{"compound": "Pd6AuGa2", "space_group": "Fmmm", "method": "r2SCAN meta-GGA", "colour parameter L*": 81, "redness (a*)": 1, "colour coordinate b*": 6, "colour coordinate C* (CIELAB)": 6}
{"compound": "SrMgCu2Ge2", "space_group": "P-3m1", "method": "r2SCAN meta-GGA", "ρλ along the worst axis [×10⁻¹⁶ Ω m²]": 18.9}
{"compound": "CsLiZrBr6", "space_group": "P-31c", "method": "r²SCAN+rVV10", "mh* (ab plane) [m_e]": 4.2}
{"compound": "Y2CuO4", "space_group": "Cmce", "method": "r2SCAN meta-GGA", "4d-projected electron count per Y site in the occupied bands": 1.2, "occupied Y 4d band centre relative to the VBM [eV]": -2.94, "3d-projected electron count per Cu site in the occupied bands": 9.3, "occupied Cu 3d band centre relative to the VBM [eV]": -2.63, "2p-projected electron count per O site in the occupied bands": 5.0, "occupied O 2p band centre relative to the VBM [eV]": -2.50}
{"compound": "Fe2Pd8Al", "space_group": "C2/m", "method": "r2SCAN meta-GGA", "mean Fe Bader volume [Å^3]": 10.6, "mean Pd Bader volume [Å^3]": 16.3, "mean Al Bader volume [Å^3]": 7.2}
{"compound": "MgZn2S3", "space_group": "Imm2", "system": "(010) surface plane, 17.4 Å film", "method": "GGA-PBEsol", "surface electron affinity (EA) [eV]": 3.9}
{"compound": "Ti6Fe5Ru", "space_group": "Immm", "method": "r2SCAN meta-GGA", "remark": "metallic, and in good metals electrons carry most of the heat", "Pugh ratio (K/G)": 1.81, "speed of sound (longitudinal) [km s⁻¹]": 7.15, "transverse sound velocity [km s⁻¹]": 4.03, "average sound velocity [km s⁻¹]": 4.49, "θD [K]": 568, "lower limit of lattice thermal conductivity [W/(m·K)]": 1.5}
{"compound": "PbB4O7", "space_group": "Pmn21", "system": "Be dopant on a B site (Be_B), site 4b at 0.25 0.82 0.97, in the growth that favours it most", "method": "r²SCAN with HSE06 band edges", "remark": "further charges may be stable", "ΔEf(q = +1) with the Fermi energy at the VBM [eV]": 2.17, "ΔEf(q = 0) with the Fermi energy at the VBM [eV]": 1.17, "ΔEf(q = -1) with the Fermi energy at the VBM [eV]": 2.02}
{"compound": "ZrAgZn2", "space_group": "F-43m", "method": "HSE06 hybrid DFT", "lowest q = 0 optical phonon frequency ν_opt (minus sign if imaginary) [cm^-1]": 131.4}
{"compound": "Ca4Ir4Si3Ge", "space_group": "R3", "method": "HSE06 hybrid DFT", "calculated energy gap [eV]": 0.0}
{"compound": "Rb3Nd2TmTe6", "space_group": "C2/m", "method": "r²SCAN+rVV10 shifted to the HSE06 gap", "refractive index n for 589 nm light polarised normal to (001)": 2.58, "real part of the refractive index for E ∥ b at 589 nm": 2.89, "na(589 nm)": 2.89}
{"compound": "Pb3TeO4I2", "space_group": "Amm2", "method": "r²SCAN shifted to the HSE06 gap+SOC", "calculated E_onset − Eg [eV]": 0.29, "energy at which direct absorption first reaches 10 per micrometre [eV]": 3.20, "direct-transition absorption coefficient α(589 nm) [per μm]": 0.00, "ideal solar cell efficiency η (thickness L = 0.5 μm, direct absorption) [%]": 11.6}
{"compound": "Ba2BiSbS5", "space_group": "Cmc21", "system": "holes", "method": "r²SCAN+SOC", "remark": "The undoped crystal's own electrons and holes change the coefficient by 10 μV/K or more up to 10²⁰ per cm³ at 300 K, up to 10²⁰ at 600 K and up to 10²⁰ at 900 K, and the second set's often at heavier doping and lower temperature too. Those values hang on the gap, and on giving electrons and holes the same relaxation time. r2SCAN can close a real gap. HSE06 gives these bands a gap of 0.22 eV", "Seebeck coefficient α for a doping density of 1e+18/cm³ at 900 K [uV/K]": 27, "Seebeck coefficient α for a doping density of 1e+19/cm³ at 900 K [uV/K]": 34, "Seebeck coefficient α for a doping density of 1e+20/cm³ at 900 K [uV/K]": 82}
{"compound": "wurtzite AlP", "space_group": "P63mc", "measured": "AlP (F-43m): formation enthalpy = -39.3 kcal/mol (298 K)", "method": "revTPSS", "remark": "doubtful: it includes the strain energy of another functional's geometry", "enthalpy of formation [eV atom⁻¹]": -0.6}
{"compound": "MgCoBO4", "space_group": "Pnma", "system": "vacancy on the Co sublattice (V_Co)", "method": "r²SCAN with HSE06 band edges", "unpaired electron count at charge 0": 1, "unpaired electron count at charge -2": 1, "unpaired electron count at charge -3": 0.00}
{"compound": "Ti6In2Si", "space_group": "P-62m", "method": "r2SCAN meta-GGA", "NN Ti–Si separation [angstrom]": 2.52, "NN Ti–In separation [angstrom]": 2.87}
{"compound": "Na5Y4Si4O16F", "space_group": "I-4", "method": "r2SCAN meta-GGA", "band gap pressure coefficient [meV/GPa]": 60.8, "calculated V(dE_g/dV) [eV]": -7.05, "calculated derivative of the smallest direct gap with respect to ln V [eV]": -7.29, "bulk modulus −V(∂P/∂V) [GPa]": 116}
{"compound": "Mg2CdPuO6", "space_group": "R3", "method": "r2SCAN meta-GGA", "electron effective mass for density of states calculations [m_e]": 27, "NC (300 K) [per cm³]": 3.6e+21, "spacing of the two lowest conduction bands in the spin channel of the CBM [eV]": 0.00, "energy offset to the CBM of the other spin channel [eV]": 0.64, "hole mass [m_e]": 4.9, "valence band DOS mass [m_e]": 10}
{"compound": "MnFeB3", "space_group": "Cmcm", "method": "PBEsol+DMFT at 600 K with a fixed double counting", "magnetic-ion share of the DMFT DOS at the gap edge where that share is smaller (0 if gapless or if a wide band sets the gap) [%]": 0.00, "average long-lived magnetic moment of the Mn atoms from DMFT [μ_B]": 1.47}
{"compound": "C4H4CoN2O6V2", "space_group": "C2/c", "method": "r²SCAN+rVV10", "average Co vibrational frequency ωav [cm^-1]": 208, "average V vibrational frequency ωav [cm^-1]": 394, "average C vibrational frequency ωav [cm^-1]": 858, "average O vibrational frequency ωav [cm^-1]": 443, "average N vibrational frequency ωav [cm^-1]": 723, "average H vibrational frequency ωav [cm^-1]": 1673}
{"compound": "Rb2TlAsF6", "space_group": "R3", "method": "r2SCAN meta-GGA", "mh* (ab plane) [m_e]": 1.3, "hole effective mass along [001] [m_e]": 2.0}
{"compound": "In2F3", "space_group": "P-1", "method": "r2SCAN meta-GGA", "stiffness coefficient c44 [GPa]": 12.2, "stiffness coefficient c55 [GPa]": 12.3, "stiffness coefficient c66 [GPa]": 15.6, "stiffness coefficient c14 [GPa]": 1.5, "stiffness coefficient c15 [GPa]": 0.3, "stiffness coefficient c16 [GPa]": 10.0}
{"compound": "monolayer WS2 on HfTe2", "method": "r²SCAN+rVV10 with HSE06 band edges", "remark": "this method failed a lab check: a barrier's change between two contacts, against spectra", "n-type Schottky barrier [eV]": 1.05, "p-type Schottky barrier [eV]": 1.02}
{"compound": "Li2TlBi3S6", "space_group": "C2/m", "method": "r²SCAN shifted to the HSE06 gap+SOC", "calculated E_onset − Eg [eV]": 0.24, "energy at which direct absorption first reaches 10 per micrometre [eV]": 1.83, "direct-transition absorption coefficient α(589 nm) [per μm]": 23, "ideal solar cell efficiency η (thickness L = 0.5 μm, direct absorption) [%]": 8.0}